monoclinic lanthanum orthotantalate, temperature: 600 / PBEsol / lattice thermal conductivity along c at 600 K by the Boltzmann equation in PBEsol 2.48 W/(m K)
Ce6BiS12 (space group No. 148) / r²SCAN+rVV10 / nearest neighbours (Bi–S) 2.72 Å / nearest neighbours (Ce–S) 2.77 Å
CsAc(SeO4)2 (space group No. 147) / r2SCAN / electrons per atom (filled shells, Cs 5p) 6.0 / band centre from the valence band top (filled shells, Cs 5p) -5.37 eV / electrons per atom (filled shells, Ac 6d) 1.0 / band centre from the valence band top (filled shells, Ac 6d) -2.98 eV / electrons per atom (filled shells, Ac 5f) 0.4 / band centre from the valence band top (filled shells, Ac 5f) -2.14 eV
ScNiGe (space group No. 62) / r2SCAN / interband ε2 (3 eV) 13 / interband ε2 (5 eV) 9.4
Mg9Fe3Al8Si12O48 (space group No. 1) / r²SCAN+U / other spins edge below the valence band top 0.02 eV / other spins edge above the conduction band bottom 0.04 eV
R-3m KBiS2(10-14) on Pm-3m BaSnO3(110) / r²SCAN+rVV10 / work of separation 0.633 J/m² / shortest distance across 2.25 Å / interface dipole -0.265 eV
Cu5Si (space group Cmmm) / PBEsol+D3(BJ) / density of states within about 0.2 eV of the Fermi level 0.308 states/eV per atom
Sm4Si2O7S3 (space group No. 141), at 300 K / r2SCAN / frequency below which heat is carried in 100 nm grains (50%) 57 cm-1 / frequency below which heat is carried in 100 nm grains (90%) 228 cm-1
NaPbBr2Cl (space group No. 63) / r²SCAN+rVV10 / formation energy -1.48 eV/atom
rock salt manganese monoxide / r²SCAN+U shifted to the HSE06 gap / refractive index at long wavelengths 2.08 / electronic permittivity 4.34 / refractive index at 589 nm 2.14 / Abbe number 26 / onset of direct absorption at 1 per μm 3.70 eV / calculated onset above band gap 0.79 eV; vs lab value: refractive index 2.19 (manganosite, at 589 nm), electronic permittivity 4.95 (NaCl type, infrared reflectivity oscillator fit)
La4GeP2 (space group No. 63) / r²SCAN+rVV10 / elastic constant (C44) 24.3 GPa / elastic constant (C55) 27.0 GPa / elastic constant (C66) 47.6 GPa
RbVPS5 (space group No. 12) / r²SCAN+rVV10 / net magnetic moment 0.12 μB/atom
Ba3Ca2Mg2Au4 (space group P-3m1) / r2SCAN / daylight through a 10 nm film 44 % / width of hyperbolic range 0.00 eV / mean interband ε2 from 800 to 2500 nm 36
V5Al2C3 (space group No. 166), compare: mixture / PBEsol / volume in PBEsol 11.10 Å³ per atom / formation energy in PBEsol -0.585 eV per atom
HfSbAs (space group No. 129) / r2SCAN / field gradient Vzz (Hf) -7.17 ×10²¹ V/m² / field gradient's asymmetry (Hf) 0.00 / quadrupole coupling size (Hf) 584 MHz / highest NQR line (Hf) 125 MHz / field gradient Vzz (Sb) 6.05 ×10²¹ V/m² / field gradient's asymmetry (Sb) 0.00
W5Re2Ge2 (space group I4/mmm) / r2SCAN / bulk modulus 275 GPa
2H-tungsten(IV) selenide, +1.5% biaxial strain in the (0001) plane / HSE06 / calculated smallest direct gap 1.738 eV; vs lab value: unstrained WSe2 (2H, P63/mmc): smallest direct gap 1.71 eV (77 K, A exciton transition energy, exciton binding not added)
SrCaP2 (space group No. 189), As on the P site (As_P), site 2e at 0 0 0.19, in the growth that favours it most / r²SCAN+rVV10 with HSE06 band edges / formation energy with Fermi level at valence band top (charge 0) 0.14 eV / formation energy with Fermi level at valence band top (charge -1) 1.11 eV / formation energy with Fermi level at valence band top (charge -2) 2.27 eV
1L GaTe in contact with WSi2(110) / r²SCAN+rVV10 / unrelaxed work of separation 0.896 J/m² / spacing 2.733 Å / work function of the contact 4.259 eV
Cu2AlSeS2 (space group No. 9) / r2SCAN / volume 19.1 Å³/atom
iridium (space group No. 12) / r2SCAN / net magnetic moment 0.00 μB/atom
Cd4TeSe2S (space group No. 121) / r²SCAN+rVV10 / vibrational free energy (50 K) 22 meV/atom / vibrational free energy (100 K) 15 meV/atom / vibrational free energy (200 K) -12 meV/atom / vibrational free energy (298 K) -51 meV/atom / vibrational free energy (600 K) -214 meV/atom / vibrational free energy (1000 K) -489 meV/atom
MnS2 (space group R-3m), +3.6% biaxial strain in the (0001) plane, other dimensions held / HSE06 / largest spin moment on one atom 3.547 μB; vs lab value: unstrained MnS2 (Pa-3): ordered moment 5 μB (for Mn, 4.2 K)
Nb5TaC3N3 (space group P3m1) / HSE06 / calculated band gap 0.00 eV